[hybrid DFT (HSE06)] MnO2 (manganese(IV) oxide) [#87]: volume of the conventional unit cell = 266.2 Å³, number of atoms in the cell = 24, volume per atom = 11.09 Å³